Q: What does PBEsol give for monoclinic V₄GeSn₃ in Cm, monoclinic?
A: The unit-cell volume (16 atoms) is 302.2 Å³.

Q: What does PET-OMAD-S (machine-learned potential) give for trigonal InGaP₂ in P3m1, trigonal?
A: The unit-cell volume (8 atoms) is 182.0 Å³ and the volume per atom is 22.75 Å³.

Task: estimate the r²SCAN result for tetragonal Al₄NiAgRu₂ in P4mm, tetragonal.
Answer: unit-cell volume (Z = 1) 109.1 Å³ and volume per atom 13.64 Å³

Q: What does r2SCAN+rVV10 give for cubic BiRaO₃ in Pm3̄m, cubic?
A: The unit-cell volume (Z = 1) is 84.55 Å³.

Q: What does CHGNet 0.3.0+D3(BJ) (machine-learned potential) give for 3R-MoSe₂?
A: The unit-cell volume (hexagonal axes, Z = 3) is 178.3 Å³.

Q: What does PBEsol give for Cu2ScAlS2Se2 in C2?
A: The unit-cell volume (Z = 2) is 331.8 Å³.

Task: estimate the r²SCAN result for BaCu2Se2 in I4/mmm.
Answer: unit-cell volume (Z = 2) 215.0 Å³ and volume per atom 21.50 Å³

Q: What does PBEsol give for Mg2SeTe in R3m?
A: The unit-cell volume (hexagonal axes) is 355.2 Å³ and the number of atoms in the cell is 12.

Q: What does OFR2 give for tetragonal Ga₂V₂Y in I4/mmm, tetragonal?
A: The unit-cell volume is 171.2 Å³ and the number of atoms in the cell is 10.

Q: What does WC give for α-Ti?
A: The unit-cell volume (2 atoms) is 33.45 Å³.

Task: estimate the r²SCAN result for hexagonal TaZr₂SbN₄ in P6̄m2, hexagonal.
Answer: unit-cell volume (Z = 1) 105.9 Å³

Task: estimate the PBEsol result for tetragonal SrFI in P4/nmm, tetragonal.
Answer: unit-cell volume (6 atoms) 156.8 Å³ and volume per atom 26.13 Å³